r2SCAN shifted to the HSE06 gap gives Np₂CeK₃O₉ (space group Cm, #8) a photon energy at which the direct absorption coefficient reaches 1 μm⁻¹ of 3.06 eV, a calculated onset energy in excess of the band gap Eg of 0.31 eV, a photon energy at which the direct absorption coefficient reaches 10 μm⁻¹ of 3.15 eV, a direct-transition absorption coefficient α(589 nm) of 0.00 per μm and a η_max of an ideal 0.5 μm thick solar cell (direct transitions only) of 3.6 %. r2SCAN shifted to the HSE06 gap gives BaV2O6 (space group P-31m) a photon energy at which the direct absorption coefficient reaches 1 μm⁻¹ of 3.12 eV, a calculated onset energy in excess of the band gap Eg of 0.27 eV, a photon energy at which the direct absorption coefficient reaches 10 μm⁻¹ of 3.78 eV, a direct-transition absorption coefficient α(589 nm) of 0.00 per μm and a η_max of an ideal 0.5 μm thick solar cell (direct transitions only) of 2.9 %. r2SCAN shifted to the HSE06 gap predicts that KHPO3F (space group P21) has a photon energy at which the direct absorption coefficient reaches 1 μm⁻¹ of 8.04 eV, a calculated onset energy in excess of the band gap Eg of 0.86 eV, a photon energy at which the direct absorption coefficient reaches 10 μm⁻¹ of 9.31 eV, a direct-transition absorption coefficient α(589 nm) of 0.00 per μm and a η_max of an ideal 0.5 μm thick solar cell (direct transitions only) of 0.0 %. r2SCAN shifted to the HSE06 gap predicts that SrPaB₂O₆ (space group R3̄, #148) has a photon energy at which the direct absorption coefficient reaches 1 μm⁻¹ of 3.80 eV, a calculated onset energy in excess of the band gap Eg of 0.78 eV, a photon energy at which the direct absorption coefficient reaches 10 μm⁻¹ of 5.16 eV, a direct-transition absorption coefficient α(589 nm) of 0.00 per μm and a η_max of an ideal 0.5 μm thick solar cell (direct transitions only) of 0.9 %. r2SCAN+rVV10 shifted to the HSE06 gap predicts that La₂PbCl₈ (space group C2/m, #12) has a photon energy at which the direct absorption coefficient reaches 1 μm⁻¹ of 4.90 eV, a calculated onset energy in excess of the band gap Eg of 0.34 eV, a photon energy at which the direct absorption coefficient reaches 10 μm⁻¹ of 5.13 eV, a direct-transition absorption coefficient α(589 nm) of 0.00 per μm and a η_max of an ideal 0.5 μm thick solar cell (direct transitions only) of 0.0 %. r2SCAN shifted to the HSE06 gap gives Ta₃LiO₈ (space group Pmma, #51) a photon energy at which the direct absorption coefficient reaches 1 μm⁻¹ of 4.57 eV, a calculated onset energy in excess of the band gap Eg of 0.67 eV, a photon energy at which the direct absorption coefficient reaches 10 μm⁻¹ of 4.82 eV, a direct-transition absorption coefficient α(589 nm) of 0.00 per μm and a η_max of an ideal 0.5 μm thick solar cell (direct transitions only) of 0.0 %. r2SCAN+rVV10 shifted to the HSE06 gap gives CdUO₈Te₂ (space group C2/m, #12) a photon energy at which the direct absorption coefficient reaches 1 μm⁻¹ of 4.28 eV, a calculated onset energy in excess of the band gap Eg of 0.46 eV, a photon energy at which the direct absorption coefficient reaches 10 μm⁻¹ of 4.72 eV, a direct-transition absorption coefficient α(589 nm) of 0.00 per μm and a η_max of an ideal 0.5 μm thick solar cell (direct transitions only) of 0.0 %. r2SCAN shifted to the HSE06 gap predicts that Mo₂DyKO₈ (space group Pbcn, #60) (remark: 4f levels left out) has a photon energy at which the direct absorption coefficient reaches 1 μm⁻¹ of 5.24 eV, a calculated onset energy in excess of the band gap Eg of 0.24 eV, a photon energy at which the direct absorption coefficient reaches 10 μm⁻¹ of 5.47 eV, a direct-transition absorption coefficient α(589 nm) of 0.00 per μm and a η_max of an ideal 0.5 μm thick solar cell (direct transitions only) of 0.0 %. r2SCAN+rVV10 shifted to the HSE06 gap gives GaBa₂LiS₄ (space group P2₁/m, #11) a photon energy at which the direct absorption coefficient reaches 1 μm⁻¹ of 3.99 eV, a calculated onset energy in excess of the band gap Eg of 0.93 eV, a photon energy at which the direct absorption coefficient reaches 10 μm⁻¹ of 4.50 eV, a direct-transition absorption coefficient α(589 nm) of 0.00 per μm and a η_max of an ideal 0.5 μm thick solar cell (direct transitions only) of 0.1 %. r2SCAN shifted to the HSE06 gap predicts that melilite-type MgSr₂Ge₂O₇ has a photon energy at which the direct absorption coefficient reaches 1 μm⁻¹ of 5.59 eV, a calculated onset energy in excess of the band gap Eg of 0.10 eV, a photon energy at which the direct absorption coefficient reaches 10 μm⁻¹ of 6.19 eV, a direct-transition absorption coefficient α(589 nm) of 0.00 per μm and a η_max of an ideal 0.5 μm thick solar cell (direct transitions only) of 0.0 %. r2SCAN shifted to the HSE06 gap gives Nd₃SbO₇ (space group Cmcm, #63) (remark: 4f levels left out) a photon energy at which the direct absorption coefficient reaches 1 μm⁻¹ of 5.00 eV, a calculated onset energy in excess of the band gap Eg of 0.55 eV, a photon energy at which the direct absorption coefficient reaches 10 μm⁻¹ of 5.71 eV, a direct-transition absorption coefficient α(589 nm) of 0.00 per μm and a η_max of an ideal 0.5 μm thick solar cell (direct transitions only) of 0.0 %. r2SCAN shifted to the HSE06 gap gives SnSrGeO₅ (space group C2/c, #15) a photon energy at which the direct absorption coefficient reaches 1 μm⁻¹ of 4.83 eV, a calculated onset energy in excess of the band gap Eg of 0.48 eV, a photon energy at which the direct absorption coefficient reaches 10 μm⁻¹ of 5.52 eV, a direct-transition absorption coefficient α(589 nm) of 0.00 per μm and a η_max of an ideal 0.5 μm thick solar cell (direct transitions only) of 0.0 %. r2SCAN shifted to the HSE06 gap predicts that Zn₂CaF₆ (space group P3̄1m, #162) has a photon energy at which the direct absorption coefficient reaches 1 μm⁻¹ of 8.00 eV, a calculated onset energy in excess of the band gap Eg of 0.74 eV, a photon energy at which the direct absorption coefficient reaches 10 μm⁻¹ of 8.98 eV, a direct-transition absorption coefficient α(589 nm) of 0.00 per μm and a η_max of an ideal 0.5 μm thick solar cell (direct transitions only) of 0.0 %. r2SCAN shifted to the HSE06 gap with spin–orbit coupling gives TlBe2F5 (space group C2/c) a photon energy at which the direct absorption coefficient reaches 1 μm⁻¹ of 6.39 eV, a calculated onset energy in excess of the band gap Eg of 0.65 eV, a photon energy at which the direct absorption coefficient reaches 10 μm⁻¹ of 6.40 eV, a direct-transition absorption coefficient α(589 nm) of 0.00 per μm and a η_max of an ideal 0.5 μm thick solar cell (direct transitions only) of 0.0 %. r2SCAN shifted to the HSE06 gap predicts that Ga₂FeSe₂S₂ (space group C2, #5) has a photon energy at which the direct absorption coefficient reaches 1 μm⁻¹ of 2.93 eV, a calculated onset energy in excess of the band gap Eg of 0.22 eV, a photon energy at which the direct absorption coefficient reaches 10 μm⁻¹ of 4.18 eV, a direct-transition absorption coefficient α(589 nm) of 0.00 per μm and a η_max of an ideal 0.5 μm thick solar cell (direct transitions only) of 4.6 %. r2SCAN shifted to the HSE06 gap gives FrKCl₂O₈ (space group R3̄m, #166) a photon energy at which the direct absorption coefficient reaches 1 μm⁻¹ of 8.86 eV, a calculated onset energy in excess of the band gap Eg of 1.19 eV, a photon energy at which the direct absorption coefficient reaches 10 μm⁻¹ of 9.08 eV, a direct-transition absorption coefficient α(589 nm) of 0.00 per μm and a η_max of an ideal 0.5 μm thick solar cell (direct transitions only) of 0.0 %.